Computed values

Task: estimate the PBEsol result for the Pt-Pd-Mn compound Pt2PdMn3 in No. 156 (ISPIN = 1) (remark: doubtful).
Answer: energy relative to the ferromagnetic start 29.00 meV per Mn atom